| Crystal | Symmetry | System | Method | Core-level binding energy shift due to initial-state effects [eV] |
|---|---|---|---|---|
| trigonal K<sub>2</sub>BaMnV<sub>2</sub>O<sub>8</sub> | P-3m1, no. 164 | V 2p, reference: vanadium, in space group 229 | r²SCAN | 1.24 |